First-principles data

[r2SCAN meta-GGA] AuPTe [Cm], [010] axis strained uniaxially by +1.2% (remark: doubtful: it relaxed to a cell whose proportions differ from the given one's by over 8%): V/N = 24.5 Å³ per atom
[r2SCAN meta-GGA] FeRh2 [Cmmm]: magnetization M = 0.00 μB per atom
[r2SCAN meta-GGA] La3Zr [I4/mmm]: CIE L* = 87, a* value = 0.00, b* (CIELAB color) = 0.00, CIE 1976 a,b chroma = 0.00
[r2SCAN with HSE06 band edges] magnesium metagermanate [Pbca], missing O atom (VO), on the 8c site with fractional coordinates (0.03, 0.69, 0.49) (remark: further charges may be stable): ZPL position for hole capture by a center of charge +1 = 2.84 eV
[r2SCAN+rVV10] TlAuCl2F2 [C2/c]: average Bader volume of Tl = 30.1 Å3, average Bader volume of Au = 19.3 Å3, average Bader volume of Cl = 27.7 Å3, average Bader volume of F = 14.8 Å3
[r2SCAN meta-GGA] ordered Cd0.25Zn0.75S [P-43m], at 300 kelvin: phonon frequency at which cumulative κ_lat reaches 50% of the total = 40 1/cm, phonon frequency at which cumulative κ_lat reaches 90% of the total = 90 1/cm
[r2SCAN with HSE06 band edges] Bi3Al5O12 [Ia-3d], Sn-on-Bi substitution (SnBi): E(−/+) - E_VBM = 2.33 eV, E_CBM - E(−/+) = 2.04 eV
[r2SCAN meta-GGA] ScRuRhSb [F-43m]: Sc 3d orbital occupancy per atom = 1.9, centroid of the occupied Sc 3d PDOS (EF = 0) = -2.95 eV, Ru 4d orbital occupancy per atom = 7.6, centroid of the occupied Ru 4d PDOS (EF = 0) = -2.53 eV, Rh 4d orbital occupancy per atom = 8.5, centroid of the occupied Rh 4d PDOS (EF = 0) = -3.20 eV